DFT results

## In3Ag [I4/mmm]
SevenNet-0 (machine-learned potential) results
unit cell volume: 196.7 Å³
number of formula units Z: 2

## LuNiIrB2 [I-4m2]
r²SCAN results
volume of the conventional unit cell (Z = 2): 118.2 Å³

## CaAgInSe3 [Cm]
HSE results
unit cell volume (12 atoms): 368.3 Å³
volume per atom: 30.69 Å³

## rock-salt tin monosulfide
GGA-PBEsol results
unit-cell volume: 188.6 Å³
number of atoms in the cell: 8

## hollandite titanium dioxide
r²SCAN results
volume of the conventional unit cell (24 atoms): 307.7 Å³

## Al2TaAsO8 [Cmmm]
r²SCAN results
cell volume (24 atoms): 231.0 Å³

## NaCl-type cesium hydride
r²SCAN results
conventional cell volume (Z = 4): 262.1 Å³

## W2SSe3 [P-3m1]
optB88-vdW results
unit cell volume: 248.5 Å³
number of formula units Z: 2